Calculated properties

r2SCAN predicts that Au2GaSn2 (Cmc21) has a unit cell volume of 481.3 Å³ and a number of atoms in the cell of 20.

PBEsol predicts that Pb2CN2BrCl (#8) has a unit cell volume (14 atoms) of 305.2 Å³.

PBEsol gives NbPtIr4 (#216) a unit cell volume (Z = 4) of 372.4 Å³ and a volume per atom of 15.52 Å³.

LDA predicts that low-temperature Ru2Ge3 has a unit cell volume (40 atoms) of 586.8 Å³ and a volume per atom of 14.67 Å³.

r2SCANh predicts that LuFeO3 (#63) has a unit cell volume (20 atoms) of 212.0 Å³.

PET-OMAD-S+D3(BJ) (machine-learned potential) predicts that AlGa3B4N4Sb4 (#187) has a unit cell volume (16 atoms) of 256.1 Å³.

Stillinger-Weber (force field) predicts that Cd2Zn4S3Se3 (#156) has a unit cell volume (Z = 1) of 274.3 Å³ and a volume per atom of 22.86 Å³.

PBE+D3(BJ) gives Al2SbBr (#8) a unit cell volume (24 atoms) of 666.7 Å³ and a volume per atom of 27.78 Å³.